[r2SCAN] β-NaFeO2-type lithium indium disulfide: volume of the unit cell = 366.4 Å³, number of atoms in the cell = 16
[r2SCAN+rVV10] NdMg (Pm-3m): volume of the conventional unit cell = 58.30 Å³, number of atoms in the cell = 2
[rev-vdW-DF2] Bi2Sb6SeS11 (Pm): unit-cell volume = 500.1 Å³, number of formula units Z = 1
[GFN1-xTB (tight binding)] InAl3PAs3 (P3m1): volume of the unit cell = 181.0 Å³, number of formula units Z = 1
[PBE] CaBeF4 (I41/amd): unit cell volume (24 atoms) = 300.2 Å³
[PBE] MgCaF4 (Cmmm): cell volume V (12 atoms) = 165.4 Å³
[optB88-vdW] SnGeAs2 (Cm): unit cell volume = 650.1 Å³, number of formula units Z = 6, volume per atom = 27.09 Å³
[TM] Ba3InO (Pm-3m): volume of the unit cell (Z = 1) = 162.5 Å³
[r2SCAN] tantalum dioxide bromide (TaO2Br) (Cmcm): unit-cell volume (16 atoms) = 314.6 Å³
[PW91] GeSiO4 (Cmmm): unit cell volume = 106.8 Å³, number of formula units Z = 2, volume per atom = 8.898 Å³
[HSE06] La8Te3S9 (C2): conventional cell volume = 1337 Å³, number of formula units Z = 2
[r2SCAN+U] lanthanum orthoferrite (LaFeO3): unit-cell volume (20 atoms) = 244.4 Å³
[AM05] CaNiSiGe2 (I4mm): unit cell volume (10 atoms) = 171.6 Å³, volume per atom = 17.16 Å³
[r2SCAN] ThCoGe (Pnma): unit cell volume (Z = 4) = 230.0 Å³, volume per atom = 19.17 Å³
[r2SCAN+rVV10] K3Bi3SnS8 (R-3m): volume of the unit cell (hexagonal axes, 45 atoms) = 1254 Å³
[HSE06] NbF5 (C2/m) (remark: it relaxed far from the starting structure): volume of the unit cell = 915.8 Å³, number of atoms in the cell = 48, volume per atom = 19.08 Å³
[LDA] zirconium dialuminide (ZrAl2) (P6/mmm): volume of the unit cell (Z = 1) = 51.73 Å³
[rVV10] C10H8BrN3O2 (P2_1/m): unit cell volume (Z = 2) = 505.0 Å³
[SevenNet-l3i5+D3(BJ) (machine-learned potential)] In2PAs (P-4m2): unit cell volume = 216.4 Å³, number of atoms in the cell = 8, volume per atom = 27.05 Å³
[r2SCAN] Ru3TiAl2 (P-3m1): volume of the conventional unit cell (6 atoms) = 82.00 Å³, volume per atom = 13.67 Å³
[MACE-MPA-0 (machine-learned potential)] ZnCd2S2Te (Cm): volume of the unit cell = 323.5 Å³, number of atoms in the cell = 12
[r2SCAN] Tc2Os3C (P-6m2): unit cell volume = 75.78 Å³, number of formula units Z = 1
[PBEsol] Pt3Ge2 (Cmcm): conventional cell volume = 319.6 Å³, number of atoms in the cell = 20
[PBEsol] L12 PtPd3 (Pm-3m): cell volume = 58.51 Å³, number of atoms in the cell = 4